Simulation summary

* hexagonal VW3Se8 [P-6m2, hexagonal]: r²SCAN+rVV10 V spin moment magnitude (with SOC) 1.02 Bohr magnetons, net μ_spin (SOC) 0.98 μB per formula unit
* orthorhombic Tl3RuO7 [Pbam, orthorhombic]: r2SCAN meta-GGA Ru spin moment magnitude (with SOC) 1.21 Bohr magnetons
* rhombohedral CsMnICl2 [R-3m, rhombohedral]: r²SCAN+U+rVV10 Mn spin moment magnitude (with SOC) 4.44 Bohr magnetons
* monoclinic UVI6 [C2/m, monoclinic]: r²SCAN+U+rVV10 U spin moment magnitude (with SOC) 1.99 Bohr magnetons, V spin moment magnitude (with SOC) 2.64 Bohr magnetons
* trigonal TlCaCrCl6 [P-31c, trigonal]: r²SCAN+U+rVV10 Cr spin moment magnitude (with SOC) 2.75 Bohr magnetons
* trigonal LiTlInF6 [P312, trigonal]: r2SCAN meta-GGA Tl spin moment magnitude (with SOC) 0.23 Bohr magnetons
* tetragonal Rb2UI2Cl4 [I4/mmm, tetragonal]: r²SCAN+U U spin moment magnitude (with SOC) 1.73 Bohr magnetons, net μ_spin (SOC) 1.88 μB per formula unit
* tetragonal CoGaSn [I4/mmm, tetragonal]: r2SCAN meta-GGA Co spin moment magnitude (with SOC) 0.45 Bohr magnetons
* orthorhombic NiPd14Pt [Amm2, orthorhombic]: r2SCAN meta-GGA Ni spin moment magnitude (with SOC) 1.26 Bohr magnetons, Pd spin moment magnitude (with SOC) 0.37 Bohr magnetons, Pt spin moment magnitude (with SOC) 0.43 Bohr magnetons, net μ_spin (SOC) 6.48 μB per formula unit
* rhombohedral Ba2NiTe3O12 [R-3m, rhombohedral]: r²SCAN+U Ni spin moment magnitude (with SOC) 1.70 Bohr magnetons
* MnTeF2 [R-3m]: r²SCAN+U+rVV10 Mn spin moment magnitude (with SOC) 4.26 Bohr magnetons, net μ_spin (SOC) 4.91 μB per formula unit
* orthorhombic MnSbSe3 [Pnma, orthorhombic]: r²SCAN+rVV10 Mn spin moment magnitude (with SOC) 3.87 Bohr magnetons, net μ_spin (SOC) 4.00 μB per formula unit